Computed values

| crystal | space group | system | theory | remark | result |
|---|---|---|---|---|---|
| Mg<sub>2</sub>CoIr<sub>5</sub>B<sub>2</sub> | P4/mbm | - | r²SCAN | - | field gradient Vzz (Mg) -0.44 ×10²¹ V/m²; field gradient's asymmetry (Mg) 0.49; quadrupole coupling size (Mg) 2.10 MHz; highest NQR line (Mg) 0.604 MHz; field gradient Vzz (Co) 1.28 ×10²¹ V/m²; field gradient's asymmetry (Co) 0.00 |
| Ni<sub>3</sub>Au<sub>2</sub>In<sub>2</sub>(0001) surface | R-3m | 13.3 Å film | GGA-PBEsol | - | work function 4.62 eV |
| Y2Rh5ZnGe2 | P4/mbm | - | r²SCAN | - | resistivity times mean free path along worst axis 83.0 ×10⁻¹⁶ Ω m² |
| Ca<sub>3</sub>Mg<sub>2</sub>Zn<sub>2</sub> | C2/m | - | r²SCAN | - | calculated band gap 0.00 eV |
| SrCaZnP<sub>2</sub> | Cmc2<sub>1</sub> | missing zinc atom | r²SCAN with HSE06 band edges | further charges may be stable | zero phonon line (electron capture at charge +2) 0.52 eV; relaxation energy (electron capture at charge +2) 0.26 eV; mean phonon energy (electron capture at charge +2) 20 meV; lower bound on the Huang Rhys factor (electron capture at charge +2) 12.8; classical barrier to nonradiative capture (electron capture at charge +2) 0.07 eV |
| Pd12Pt5Au | C2/m | - | r²SCAN | - | formation energy -0.02 eV per atom |
| KTl<sub>2</sub>AuO<sub>2</sub> | Pnnm | - | r²SCAN+rVV10 | - | mean Bader basin volume (K) 19.2 Å³; mean Bader basin volume (Tl) 29.7 Å³; mean Bader basin volume (Au) 28.2 Å³; mean Bader basin volume (O) 13.5 Å³ |
| MnAl<sub>2</sub>Se<sub>3</sub>S | P1 | - | r²SCAN | - | nearest neighbours (Al–S) 2.27 Å; nearest neighbours (Al–Se) 2.39 Å; nearest neighbours (Mn–S) 2.43 Å |
| Ba<sub>2</sub>CeBe<sub>2</sub>As<sub>4</sub> | C2/m | - | r²SCAN+rVV10 | - | energy above hull 29 meV/atom; cohesive energy 4.29 eV/atom; density 5.49 g/cm³ |
| LaCuZnP<sub>2</sub> | P3m1 | hole transport | r²SCAN with spin–orbit coupling | The undoped crystal's own electrons and holes change the coefficient by 10 μV/K or more up to 10¹⁸ per cm³ at 300 K, up to 10¹⁹ at 600 K and up to 10²⁰ at 900 K, and the second set's often at heavier doping and lower temperature too. Those values, of which some even have their sign reversed, hang on the gap, and on giving electrons and holes the same relaxation time. r2SCAN usually makes a gap too narrow. HSE06 gives these bands a gap of 0.48 eV | highest power factor over relaxation time (with a coefficient of at least 100 microvolt per K, 300 K) 6.7 ×10¹⁰ W/(m K² s); highest power factor over relaxation time (with a coefficient of at least 100 microvolt per K, 600 K) 25 ×10¹⁰ W/(m K² s) |
| C<sub>10</sub>H<sub>24</sub>Br<sub>6</sub>Ga<sub>2</sub>P<sub>2</sub> | P-1 | - | r²SCAN+rVV10 | - | mean Bader charge (Ga) 1.28 e; mean Bader charge (C) -0.40 e; mean Bader charge (P) 1.72 e; mean Bader charge (H) 0.05 e; mean Bader charge (Br) -0.54 e |
| Y5PdZn4 | P4/mmm | - | r²SCAN | metallic, and in good metals electrons carry most of the heat | bulk over shear modulus 1.91; longitudinal sound speed 4.45 km/s; transverse sound speed 2.47 km/s; mean sound speed 2.75 km/s; Debye temperature 291 K; minimum lattice thermal conductivity 0.66 W/(m K) |